Crystal & Space group & System & Theory & Result \\
\hline
Ti₂CSn MAX phase & No. 194 & +1% uniaxial deformation along [0001] & DFT-PBEsol & calculated band gap 0.00 eV \\
hexagonal MnNiGa & P63/mmc & - & DFT-r2SCAN & energy above competing phases -29 meV/atom; states at Fermi level 0.39 per eV per atom \\
TlAtF₆ & No. 156 & - & DFT-HSE06 & calculated least direct gap 5.19 eV \\
BP & - & (110) film, thickness: approx. 11 Å & r2SCAN+rVV10 & calculated smallest direct gap 1.399 eV \\
BiBr₃ & No. 12 & sheet, 2-layer stack & PBE+D3(BJ) & cleavage energy 0.18 J/m2 \\
Pt2Cu2Zn & I4/mmm & - & a learned potential, harmonic, on a structure that the potential relaxed and DFT didn't & lowest optical phonon at Γ (negative if imaginary) by a learned potential 85 cm⁻¹; highest phonon at Γ without the LO shift by a learned potential 235 cm⁻¹; lowest phonon among the waves that double the cell (negative if imaginary) by a learned potential 41 cm⁻¹; most imaginary phonon (negative, or 0 if there is none) by a learned potential 0 cm⁻¹; top of the phonon spectrum by a learned potential 244 cm⁻¹; mean phonon frequency by a learned potential 153 cm⁻¹ \\
LiYTl & P63/mmc & - & DFT-r2SCAN & density 7.01 g/cm³; energy above competing phases -9 meV/atom; cohesive energy 3.00 eV/atom; states at Fermi level 0.36 per eV per atom \\
AlGe₃Si₆ & No. 119 & - & PBEsol, fully quasi-harmonic & mean linear thermal expansion at 300 K in the full quasi-harmonic approximation by PBEsol 2.5 10⁻⁶/K \\
CaY₅CoI₁₀ & No. 1 & - & r2SCAN+U+rVV10 & density 4.85 g/cm³ \\
InGaAlP₃ & No. 156 & +2.4% uniaxial deformation along [0001] & DFT-PBEsol & lowest optical phonon at the zone centre (negative if imaginary) 60.21 cm⁻¹; mean lattice thermal conductivity at 300 K 31.56 W/(m K); lattice thermal conductivity across the c axis at 300 K 36.05 W/(m K); lattice thermal conductivity along the c axis at 300 K 22.59 W/(m K); mean lattice thermal conductivity at 300 K with a single isotope of each element 32.11 W/(m K) \\
SrCo2Ge2 & I4/mmm & - & DFT-PBE & magnetic moment 0.00 μB/atom \\
AlNbSe₄Br₄ & No. 2 & - & DFT-HSE06 & calculated band gap 0.47 eV \\